Computed values

At the HSE level, Na2CeNpN4 [P2/m] shows a calculated E_g (direct) of 2.17 eV.
At the HSE level, C28H18Br4CoF2N2O2 [C2] shows a calculated E_g (direct) of 3.12 eV.